Sm2InGe2 (P4/mbm) by r²SCAN -> color coordinate L* 78, a* 3, CIE 1976 b* coordinate 0.00, colour coordinate C* (CIELAB) 3
NdEr3S6 (P21/m), Zr atom occupying an Er lattice site, 2e site (0.68, 0.25, 0.0) by DD-RSH-CAM (remark: further charges may be stable; 4f levels left out) -> trap level E_t − E_v (+1/0) 2.07 eV, trap depth E_c − E_t (+1/0) 0.04 eV